Computed values

orthorhombic MgOs3B4 (Cmcm, No. 63) by r2SCAN => plasma energy 3.60 eV, Fermi velocity vF (rms) 4.34 ×10⁵ m/s, figure of merit ρ0λ 17.4 ×10⁻¹⁶ Ω m², minimum plasma frequency 1.90 eV, largest intraband plasma frequency 4.81 eV, electrical resistivity times electron mean free path (ρ·λ) for transport along the best axis 10.8 ×10⁻¹⁶ Ω m²
tetragonal MgNi4Si2 (I4/mcm, No. 140) by r2SCAN => plasma energy 4.13 eV, Fermi velocity vF (rms) 4.29 ×10⁵ m/s, figure of merit ρ0λ 13.2 ×10⁻¹⁶ Ω m², minimum plasma frequency 3.94 eV, largest intraband plasma frequency 4.47 eV, electrical resistivity times electron mean free path (ρ·λ) for transport along the best axis 10.5 ×10⁻¹⁶ Ω m²
tetragonal Sr2RhAgN (P4/mmm, No. 123) by r2SCAN => plasma energy 4.52 eV, Fermi velocity vF (rms) 6.62 ×10⁵ m/s, figure of merit ρ0λ 17.0 ×10⁻¹⁶ Ω m², minimum plasma frequency 2.84 eV, largest intraband plasma frequency 6.71 eV, electrical resistivity times electron mean free path (ρ·λ) for transport along the best axis 8.41 ×10⁻¹⁶ Ω m²
La2Pd3AuP4 (P-4m2) by r2SCAN => plasma energy 3.38 eV, Fermi velocity vF (rms) 5.23 ×10⁵ m/s, figure of merit ρ0λ 23.7 ×10⁻¹⁶ Ω m², minimum plasma frequency 2.55 eV, largest intraband plasma frequency 3.73 eV, electrical resistivity times electron mean free path (ρ·λ) for transport along the best axis 19.5 ×10⁻¹⁶ Ω m²
rhombohedral Ca3YRh8 (R3m, No. 160) by r2SCAN => plasma energy 4.56 eV, Fermi velocity vF (rms) 3.91 ×10⁵ m/s, figure of merit ρ0λ 10.3 ×10⁻¹⁶ Ω m², minimum plasma frequency 4.46 eV, largest intraband plasma frequency 4.61 eV, electrical resistivity times electron mean free path (ρ·λ) for transport along the best axis 10.0 ×10⁻¹⁶ Ω m²
monoclinic TiTaS3 (P21/m, No. 11) by r2SCAN => plasma energy 2.48 eV, Fermi velocity vF (rms) 3.32 ×10⁵ m/s, figure of merit ρ0λ 27.8 ×10⁻¹⁶ Ω m², minimum plasma frequency 2.13 eV, largest intraband plasma frequency 2.68 eV, electrical resistivity times electron mean free path (ρ·λ) for transport along the best axis 22.8 ×10⁻¹⁶ Ω m²
orthorhombic HfPt2Au (Pmmn, No. 59) by r2SCAN => plasma energy 5.18 eV, Fermi velocity vF (rms) 7.05 ×10⁵ m/s, figure of merit ρ0λ 13.8 ×10⁻¹⁶ Ω m², minimum plasma frequency 4.10 eV, largest intraband plasma frequency 6.14 eV, electrical resistivity times electron mean free path (ρ·λ) for transport along the best axis 10.4 ×10⁻¹⁶ Ω m²
tetragonal ZrTa2Al (P4mm, No. 99) by r2SCAN => plasma energy 4.15 eV, Fermi velocity vF (rms) 4.21 ×10⁵ m/s, figure of merit ρ0λ 12.5 ×10⁻¹⁶ Ω m², minimum plasma frequency 3.45 eV, largest intraband plasma frequency 4.46 eV, electrical resistivity times electron mean free path (ρ·λ) for transport along the best axis 11.1 ×10⁻¹⁶ Ω m²
tetragonal ZrRuIn5 (P4/mmm, No. 123) by r2SCAN => plasma energy 4.64 eV, Fermi velocity vF (rms) 6.74 ×10⁵ m/s, figure of merit ρ0λ 16.5 ×10⁻¹⁶ Ω m², minimum plasma frequency 4.34 eV, largest intraband plasma frequency 4.78 eV, electrical resistivity times electron mean free path (ρ·λ) for transport along the best axis 15.4 ×10⁻¹⁶ Ω m²
orthorhombic Ba2Ag3Al (Fmmm, No. 69) by r2SCAN => plasma energy 2.97 eV, Fermi velocity vF (rms) 3.90 ×10⁵ m/s, figure of merit ρ0λ 25.1 ×10⁻¹⁶ Ω m², minimum plasma frequency 2.14 eV, largest intraband plasma frequency 3.35 eV, electrical resistivity times electron mean free path (ρ·λ) for transport along the best axis 21.3 ×10⁻¹⁶ Ω m²
La2MgIr2 (Immm) by r2SCAN => plasma energy 3.83 eV, Fermi velocity vF (rms) 4.52 ×10⁵ m/s, figure of merit ρ0λ 16.3 ×10⁻¹⁶ Ω m², minimum plasma frequency 3.64 eV, largest intraband plasma frequency 4.12 eV, electrical resistivity times electron mean free path (ρ·λ) for transport along the best axis 13.0 ×10⁻¹⁶ Ω m²
monoclinic Y2PtZn (P21/m, No. 11) by r2SCAN => plasma energy 3.11 eV, Fermi velocity vF (rms) 3.34 ×10⁵ m/s, figure of merit ρ0λ 18.4 ×10⁻¹⁶ Ω m², minimum plasma frequency 2.65 eV, largest intraband plasma frequency 3.34 eV, electrical resistivity times electron mean free path (ρ·λ) for transport along the best axis 15.8 ×10⁻¹⁶ Ω m²
cubic Sr6Mg2N (Fm-3m, No. 225) by r2SCAN => plasma energy 2.93 eV, Fermi velocity vF (rms) 3.94 ×10⁵ m/s, figure of merit ρ0λ 24.5 ×10⁻¹⁶ Ω m², current spin polarization -18 %
orthorhombic Mg2Ir3Zn3 (Amm2, No. 38) by r2SCAN => plasma energy 3.74 eV, Fermi velocity vF (rms) 4.20 ×10⁵ m/s, figure of merit ρ0λ 17.9 ×10⁻¹⁶ Ω m², minimum plasma frequency 3.13 eV, largest intraband plasma frequency 4.25 eV, electrical resistivity times electron mean free path (ρ·λ) for transport along the best axis 14.0 ×10⁻¹⁶ Ω m²
orthorhombic LaPdAu2 (Pmmn, No. 59) by r2SCAN => plasma energy 4.23 eV, Fermi velocity vF (rms) 6.45 ×10⁵ m/s, figure of merit ρ0λ 19.1 ×10⁻¹⁶ Ω m², minimum plasma frequency 3.62 eV, largest intraband plasma frequency 4.75 eV, electrical resistivity times electron mean free path (ρ·λ) for transport along the best axis 17.2 ×10⁻¹⁶ Ω m²
Mo6Co7 (R-3m) by r2SCAN => plasma energy 2.70 eV, Fermi velocity vF (rms) 2.06 ×10⁵ m/s, figure of merit ρ0λ 16.0 ×10⁻¹⁶ Ω m², minimum plasma frequency 2.47 eV, largest intraband plasma frequency 2.81 eV, electrical resistivity times electron mean free path (ρ·λ) for transport along the best axis 14.8 ×10⁻¹⁶ Ω m²